Computed values

r2SCAN+rVV10 run on Fm-3m Pt(111) on I41md NbAs(001) finished: d_min (film–substrate) = 2.58 Å
r2SCAN+rVV10 run on Au(111) (Fm-3m)/LaYO3(110) (Pnma), fit 3 finished: d_min (film–substrate) = 2.22 Å, interfacial dipole shift = 2.47 eV
r2SCAN+rVV10 run on Ta(110) (Im-3m)/SiO2(100) (P41212) finished: d_min (film–substrate) = 1.96 Å
r2SCAN+rVV10 run on Al(111) (Fm-3m)/Al2O3(0001) (R-3c) finished: d_min (film–substrate) = 2.01 Å, interfacial dipole shift = 0.561 eV
r2SCAN+rVV10 run on Cu(110) (Fm-3m)/Al2TiO5(010) (Cmcm) finished: d_min (film–substrate) = 1.93 Å, interfacial dipole shift = -0.26 eV
r2SCAN+rVV10 run on C2/m TaSb2(20-1) on Pnma YAlO3(001) finished: d_min (film–substrate) = 2.09 Å, interfacial dipole shift = 0.82 eV
r2SCAN+rVV10 run on V3B2(100) (P4/mbm)/BaS3(100) (P-421m) finished: d_min (film–substrate) = 1.87 Å, interfacial dipole shift = -0.56 eV
r2SCAN+rVV10 run on CoSi(110) (P213)/SnS(100) (Pnma) finished: d_min (film–substrate) = 2.28 Å, interfacial dipole shift = 1.01 eV
r2SCAN+rVV10 run on Cu(111) (Fm-3m)/MoS2(0001) (R3m) finished: d_min (film–substrate) = 2.38 Å, interfacial dipole shift = 0.40 eV
r2SCAN+rVV10 run on SrMg(100) (Pm-3m)/BaAgSb(10-10) (P63/mmc) finished: d_min (film–substrate) = 2.77 Å, interfacial dipole shift = -0.14 eV
r2SCAN+rVV10 run on Ni2Si(001) (Pnma)/GaSb(110) (F-43m) finished: d_min (film–substrate) = 2.39 Å, interfacial dipole shift = 0.283 eV
r2SCAN+rVV10 run on LaBi(100) (Fm-3m)/PdS(100) (P42/m) finished: d_min (film–substrate) = 2.69 Å, interfacial dipole shift = -1.27 eV
r2SCAN+rVV10 run on SiO2(100) (P41212)/InGaP2(100) (P-4m2) [zincblende (110)] finished: d_min (film–substrate) = 1.66 Å
r2SCAN+rVV10 run on AlInP2(100) (P-4m2) [zincblende (110)]/SiO2(100) (P41212) finished: d_min (film–substrate) = 1.67 Å
r2SCAN+rVV10 run on Cu3NbS4(100) (P-43m)/TmOI(001) (P4/nmm) finished: d_min (film–substrate) = 2.65 Å
r2SCAN+rVV10 run on P4/mbm V3B2(100) on R3m InGaZnO4(11-20) finished: d_min (film–substrate) = 1.91 Å, interfacial dipole shift = -0.49 eV
r2SCAN+rVV10 run on Cu(111) (Fm-3m)/SnSe2(0001) (P-3m1) finished: d_min (film–substrate) = 2.33 Å, interfacial dipole shift = -0.375 eV
r2SCAN+rVV10 run on Zr3Al3C5(0001) (P63/mmc)/Bi12GeO20(110) (I23) finished: d_min (film–substrate) = 1.72 Å, interfacial dipole shift = -1.38 eV
r2SCAN+rVV10 run on Cu3NbS4(100) (P-43m)/Ba2MgWO6(100) (Fm-3m) finished: d_min (film–substrate) = 1.79 Å
r2SCAN+rVV10 run on LaZn5(0001) (P6/mmm)/CaZn2P2(0001) (P-3m1) finished: d_min (film–substrate) = 2.46 Å, interfacial dipole shift = 0.57 eV
r2SCAN+rVV10 run on Fm-3m Pd(110) on P4/nmm ThOS(001), fit 2 finished: d_min (film–substrate) = 2.48 Å, interfacial dipole shift = -0.0726 eV
r2SCAN+rVV10 run on NbN(100) (Fm-3m)/CaTa4O11(10-12) (P6322) finished: d_min (film–substrate) = 2.00 Å, interfacial dipole shift = -1.11 eV
r2SCAN+rVV10 run on ThGe(100) (Fm-3m)/GaP(100) (F-43m) finished: d_min (film–substrate) = 2.37 Å, interfacial dipole shift = -0.41 eV
r2SCAN+rVV10 run on C(100) (Fd-3m)/ZrOS(100) (P213) finished: d_min (film–substrate) = 1.41 Å